## Al6 N5 P1 in P3m1, no. 156
PBEsol results
unit cell volume (Z = 1): 140.9 Å³

## Hf2RuIr in P4/mmm
r2SCAN results
unit cell volume (4 atoms): 68.48 Å³

## La7 Ni1 Rh4 in Cm, no. 8
r2SCAN results
volume of the unit cell (24 atoms): 660.7 Å³
volume per atom: 27.53 Å³

## Au1 Ir7 N16 in P1, no. 1
r2SCAN results
unit cell volume (24 atoms): 224.4 Å³

## Ir2 Sn2 Zn1 in P-3m1, no. 164
MACE-MPA-0 (machine-learned potential) results
cell volume V (5 atoms): 92.35 Å³

## ordered Cd2Sn0.5Si0.5O4 in P2/m, no. 10
SevenNet-l3i5+D3(BJ) (machine-learned potential) results
unit cell volume: 168.8 Å³
number of atoms in the cell: 14

## WRu3 in Imm2
PBEsol results
volume of the conventional unit cell: 111.3 Å³
number of atoms in the cell: 8

## cation-ordered wurtzite Zn3WN4
LDA results
unit-cell volume: 186.9 Å³
number of formula units Z: 2

## As1 Ba1 Ge1 Ni2 in C2/m, no. 12
PBEsol results
unit cell volume: 391.4 Å³
number of formula units Z: 4
volume per atom: 19.57 Å³

## Mo1 N32 Si15 Zn16 in P1, no. 1
r2SCANh results
unit-cell volume (64 atoms): 663.7 Å³

## S2 Sn1 Zn1 in P-3m1, no. 164
PET-MAD-S 1.6 (machine-learned potential) results
unit-cell volume: 81.15 Å³
number of atoms in the cell: 4
volume per atom: 20.29 Å³

## Cs1 H6 K1 Pd1 in F-43m, no. 216
PET-MAD-S 1.6 (machine-learned potential) results
volume of the unit cell: 644.8 Å³
number of formula units Z: 4

## Na2B8O13 in P21/c
AM05 results
volume of the conventional unit cell: 1029 Å³
number of atoms in the cell: 92
volume per atom: 11.18 Å³

## Al1 As1 O4 in Cmmm, no. 65
SCAN results
conventional cell volume: 106.9 Å³
number of formula units Z: 2

## alpha-BeH2 in Ibam, no. 72
MACE-MPA-0 (a learned potential that was trained on PBE), at its own relaxed structure and not DFT's results
unit cell volume: 282.2 Å³
number of atoms in the cell: 36
volume per atom: 7.840 Å³

## Ba2 F1 N2 in C2/c, no. 15
PET-MAD-S 1.6 (machine-learned potential) results
unit cell volume: 428.0 Å³
number of atoms in the cell: 20

## Ag2 K2 S4 Th1 in C2/m, no. 12
optB86b-vdW results
cell volume V: 442.3 Å³
number of formula units Z: 2

## Cu2TcI6 in P21/c
r2SCAN results
conventional cell volume (18 atoms): 646.2 Å³
volume per atom: 35.90 Å³

## I1 Na1 Si1 Sr2 in P4mm, no. 99
PBEsol+D3(BJ) results
unit cell volume: 196.2 Å³
number of atoms in the cell: 5

## In1 Ni3 Sn2 in R32, no. 155
r2SCAN results
cell volume V (hexagonal axes, 36 atoms): 615.1 Å³
volume per atom: 17.09 Å³

## Ca1 La1 Ni2 Si4 in Amm2, no. 38
r2SCAN results
conventional cell volume (Z = 2): 278.2 Å³

## B2 CaCd
r2SCAN results
unit cell volume: 55.64 Å³
number of atoms in the cell: 2

## ordered Ti2Ni2InSb0.5P0.5 in I-4, no. 82
HSE06 results
unit-cell volume: 386.0 Å³
number of atoms in the cell: 24

## F6 Li1 Sr1 Zn1 in P312, no. 149
r2SCAN results
volume of the conventional unit cell: 119.5 Å³
number of formula units Z: 1

## Cs2 Cu1 F5 in I4/mmm, no. 139
PBE results
conventional cell volume (Z = 4): 720.0 Å³

## Al1 Ga1 Nb1 Ti1 in Pmmm, no. 47
r2SCAN+SOC results
volume of the unit cell (Z = 1): 64.02 Å³

## α-TiNBr
rev-vdW-DF2 results
unit cell volume: 110.0 Å³
number of atoms in the cell: 6
volume per atom: 18.34 Å³

## Cd3H4O5 in P-3m1
LDA results
cell volume V (Z = 1): 119.5 Å³

## O20 Sb12 Si1 in I23, no. 197
r2SCAN results
cell volume (66 atoms): 980.1 Å³
volume per atom: 14.85 Å³

## As8 Mo3 Te8 W1 in P3m1, no. 156
r2SCAN+rVV10 results
unit-cell volume: 518.2 Å³
number of formula units Z: 1

## Y4ZrRh6Ge6 in Im-3m
r2SCAN results
conventional cell volume (Z = 2): 614.4 Å³

## Al1 In2 N3 in I-4m2, no. 119
MACE-MPA-0 (machine-learned potential) results
unit cell volume: 167.5 Å³
number of formula units Z: 2